Computed values

HSE06 gives Tl2HfO2F2 in Cmmm a volume of the unit cell (14 atoms) of 272.6 Å³ and a volume per atom of 19.47 Å³. r2SCAN+rVV10 gives monoclinic MgGa₂Br₈ in C2/m, no. 12 a volume of the unit cell (Z = 2) of 673.9 Å³ and a volume per atom of 30.63 Å³. r2SCAN predicts that rhombohedral Tl₂ZnSiO₄ in R3, no. 146 has a unit cell volume (hexagonal axes, 24 atoms) of 360.0 Å³ and a volume per atom of 15.00 Å³. N12 gives hexagonal Ni₃SbSn₂ in P6/mmm, no. 191 a unit cell volume (6 atoms) of 100.1 Å³. PBEsol predicts that RhPt2 in P-3m1 has a volume of the conventional unit cell (3 atoms) of 43.58 Å³ and a volume per atom of 14.53 Å³. PBEsol predicts that MgIn2 in I4/mmm has a unit cell volume of 141.2 Å³ and a number of formula units Z of 2. HSE06 gives triclinic LuMoO₄ in P1̄, no. 2 a volume of the conventional unit cell of 157.2 Å³, a number of formula units Z of 2 and a volume per atom of 13.10 Å³. r2SCAN predicts that BaZrSe3 in I4/mcm has a unit cell volume (20 atoms) of 569.4 Å³ and a volume per atom of 28.47 Å³. RPBE predicts that rhombohedral InB₆Sb₇ in R3m, no. 160 has a conventional cell volume (hexagonal axes, Z = 3) of 920.7 Å³. PBE+D3(BJ) predicts that Ga12Te9Se2S in P31m has a unit-cell volume (24 atoms) of 680.8 Å³. r2SCAN gives hexagonal BaBeSi in P6₃/mmc, no. 194 a cell volume V (6 atoms) of 146.4 Å³. PBEsol predicts that monoclinic KNbO₃ in C2/c, no. 15 has a volume of the unit cell of 1405 Å³, a number of formula units Z of 16 and a volume per atom of 17.56 Å³. r2SCANh predicts that CsKH2I4 in I422 has a unit cell volume of 628.8 Å³ and a number of formula units Z of 2. PBE+D3(BJ) predicts that trigonal InGaN₂ in P3m1, no. 156 has a cell volume of 55.17 Å³, a number of formula units Z of 1 and a volume per atom of 13.79 Å³. r2SCAN gives hcp Ag in P63/mmc a volume of the conventional unit cell of 34.74 Å³ and a number of atoms in the cell of 2. r2SCAN gives rhombohedral Nb₃Si₄C₇ in R3m, no. 160 a unit cell volume (hexagonal axes) of 503.2 Å³ and a number of formula units Z of 3. r2SCAN predicts that tetragonal TiNb₂Sn in P4₂/mmc, no. 131 has a unit cell volume (8 atoms) of 147.8 Å³. PBEsol predicts that SrCaNbTiO6 in Pmmm has a unit cell volume (10 atoms) of 122.1 Å³. HSE06 gives Ca2Mg2AsTe2Cl in Imm2 a volume of the conventional unit cell (16 atoms) of 436.8 Å³ and a volume per atom of 27.30 Å³. PBEsol predicts that orthorhombic YbAgRuSi₂ in F222, no. 22 has a unit-cell volume (20 atoms) of 334.0 Å³. PET-MAD-S 1.6 (machine-learned potential) predicts that rhombohedral Sc₂SbS in R3m, no. 160 has a cell volume (hexagonal axes) of 264.1 Å³ and a number of formula units Z of 3. HSE12s gives tetragonal Hf₃TiC₂N₂ in P4mm, no. 99 a unit cell volume of 92.08 Å³, a number of atoms in the cell of 8 and a volume per atom of 11.51 Å³. PBEsol predicts that MgZn3O4 in Pm has a unit cell volume of 94.86 Å³, a number of atoms in the cell of 8 and a volume per atom of 11.86 Å³. PBEsol gives monoclinic Ta₅Ni in P2/m, no. 10 a cell volume (6 atoms) of 98.76 Å³. LDA gives C12H12Br12 in P-1 a unit-cell volume of 560.7 Å³ and a number of atoms in the cell of 36. r2SCAN predicts that rhombohedral La₂MgTiO₆ in R3̄, no. 148 has a volume of the conventional unit cell (hexagonal axes) of 364.2 Å³, a number of atoms in the cell of 30 and a volume per atom of 12.14 Å³. r2SCAN gives tetragonal Ti₂Ta₃Au₂ in I4/mmm, no. 139 a unit cell volume of 242.3 Å³ and a number of atoms in the cell of 14. PET-MAD-S 1.6 (machine-learned potential) predicts that SrMg2InSn in I4mm has a conventional cell volume of 279.9 Å³ and a number of formula units Z of 2. r2SCAN predicts that orthorhombic MgCd₂Zn₃S₆ in Pmm2, no. 25 has a unit cell volume of 262.8 Å³, a number of atoms in the cell of 12 and a volume per atom of 21.90 Å³. r2SCAN gives orthorhombic La₂IrPtIn₄ in Amm2, no. 38 a unit cell volume of 377.4 Å³ and a number of atoms in the cell of 16. r2SCAN predicts that Li2MgTiO4 in I-4m2 has a unit-cell volume of 141.8 Å³ and a number of atoms in the cell of 16. r2SCAN+rVV10 gives monoclinic Se₂S in C2, no. 5 a volume of the conventional unit cell (Z = 2) of 156.5 Å³ and a volume per atom of 26.08 Å³.